Computed values

At the r2SCAN meta-GGA level, MnFeIr₂ (Cmcm, no. 63) shows a unit-cell volume (16 atoms) of 216.0 Å³ and a volume per atom of 13.50 Å³.

At the r2SCAN meta-GGA level, K2BaBi3O9 (P-3m1) shows a unit-cell volume (15 atoms) of 229.2 Å³ and a volume per atom of 15.28 Å³.

According to r2SCAN+rVV10, GeSb₂Se₇ (P1̄, no. 2) has a unit-cell volume (Z = 4) of 1164 Å³.

At the r2SCAN+rVV10 level, TlCuBr₅ (C2/c, no. 15) shows a unit-cell volume (Z = 4) of 896.0 Å³ and a volume per atom of 32.00 Å³.

According to GGA-PBEsol, Li4CaN2 (I41/amd) has a unit-cell volume of 353.7 Å³ and a number of atoms in the cell of 28.

According to r2SCAN meta-GGA, YRh₂Zn (P4/mmm, no. 123) has a unit-cell volume (Z = 1) of 65.08 Å³.

According to PET-OMAD-S (machine-learned potential), Ag₂IBr (P4/nmm, no. 129) has a unit-cell volume (8 atoms) of 199.8 Å³.

According to r2SCAN+rVV10, RbLiNd₂Se₄ (Cmcm, no. 63) has a unit-cell volume of 915.5 Å³ and a number of formula units Z of 4.

According to GGA-PBE, Ti₂CS (P6₃/mmc, no. 194) has a unit-cell volume of 100.1 Å³ and a number of formula units Z of 2.

According to SevenNet-l3i5 (machine-learned potential), SnGe (Pmma, no. 51) has a unit-cell volume of 117.0 Å³ and a number of formula units Z of 2.

At the PET-OMat-S+D3(BJ) (machine-learned potential) level, Cu₂WS₂Se₂ (Fmm2, no. 42) shows a unit-cell volume of 598.8 Å³ and a number of formula units Z of 4.

At the r2SCAN meta-GGA level, Ti₅C₂N₃ (Immm, no. 71) shows a unit-cell volume of 194.7 Å³ and a number of atoms in the cell of 20.

According to PBE+U, Co₂Zn₂Nb₂O₉ (P3̄c1, no. 165) has a unit-cell volume (Z = 2) of 342.6 Å³.

At the r2SCAN meta-GGA level, TaPd (P4/nmm, no. 129) shows a unit-cell volume of 65.56 Å³ and a number of formula units Z of 2.

According to SevenNet-l3i5 (machine-learned potential), TiVC₂ (Fd3̄m, no. 227) has a unit-cell volume (Z = 16) of 611.8 Å³ and a volume per atom of 9.560 Å³.

According to r2SCAN meta-GGA, PbZn₄SiTeO₁₀ (Pnma, no. 62) has a unit-cell volume (Z = 4) of 843.9 Å³ and a volume per atom of 12.41 Å³.